Computed values

Compound & Space group & Method & Result \\
\hline
Y6IrSe5 & C2/m & DFT-r2SCAN & elastic constant C$_{44}$ 48.9 GPa; elastic constant C$_{55}$ 47.9 GPa; elastic constant C$_{66}$ 40.1 GPa; elastic constant C$_{15}$ -8.6 GPa; elastic constant C$_{25}$ 12.0 GPa; elastic constant C$_{35}$ 2.2 GPa \\
LaNi$_2$ & No. 191 & DFT-r2SCAN & elastic constant C$_{11}$ 145 GPa; elastic constant C$_{12}$ 89.6 GPa; elastic constant C$_{13}$ 63.6 GPa; elastic constant C$_{33}$ 117 GPa; elastic constant C$_{44}$ 23.7 GPa \\
Mg$_2$AgZn$_6$ & No. 12 & DFT-r2SCAN & elastic constant C$_{46}$ -19.0 GPa \\
TiPd$_2$Zn & No. 59 & DFT-r2SCAN & elastic constant C$_{44}$ 47.5 GPa; elastic constant C$_{55}$ 32.7 GPa; elastic constant C$_{66}$ 43.2 GPa \\
SrPaCl$_6$ & No. 148 & r2SCAN+rVV10 & elastic constant C$_{15}$ -3.8 GPa \\
Ba$_2$Ir$_2$Sn$_2$B & No. 12 & DFT-r2SCAN & elastic constant C$_{11}$ 106 GPa; elastic constant C$_{12}$ 30.9 GPa; elastic constant C$_{13}$ 18.7 GPa; elastic constant C$_{22}$ 118 GPa; elastic constant C$_{23}$ 42.4 GPa; elastic constant C$_{33}$ 57.3 GPa \\
Mg$_{14}$InSn & No. 123 & DFT-r2SCAN & elastic constant C$_{11}$ 79.1 GPa; elastic constant C$_{12}$ 20.9 GPa; elastic constant C$_{13}$ 28.2 GPa; elastic constant C$_{33}$ 70.4 GPa; elastic constant C$_{44}$ 25.1 GPa; elastic constant C$_{66}$ 19.0 GPa \\
CoIn & No. 191 & DFT-r2SCAN & elastic constant C$_{11}$ 183 GPa; elastic constant C$_{12}$ 104 GPa; elastic constant C$_{13}$ 36.4 GPa; elastic constant C$_{33}$ 197 GPa; elastic constant C$_{44}$ 39.5 GPa \\
TiFeSi2 & Pbam & DFT-r2SCAN & elastic constant C$_{44}$ 118 GPa; elastic constant C$_{55}$ 124 GPa; elastic constant C$_{66}$ 103 GPa \\
Pd$_6$Zn$_2$P & No. 189 & DFT-r2SCAN & elastic constant C$_{11}$ 203 GPa; elastic constant C$_{12}$ 140 GPa; elastic constant C$_{13}$ 160 GPa; elastic constant C$_{33}$ 154 GPa; elastic constant C$_{44}$ 73.1 GPa \\
CrMnAlC & No. 164 & DFT-r2SCAN & elastic constant C$_{11}$ 337 GPa; elastic constant C$_{12}$ 76.6 GPa; elastic constant C$_{13}$ 89.0 GPa; elastic constant C$_{33}$ 322 GPa; elastic constant C$_{44}$ 126 GPa; elastic constant C$_{14}$ 4.6 GPa \\
CaV2O6·4H2O & P-1 & DFT-r2SCAN & elastic constant C$_{45}$ -1.1 GPa; elastic constant C$_{46}$ -1.0 GPa; elastic constant C$_{56}$ -1.6 GPa \\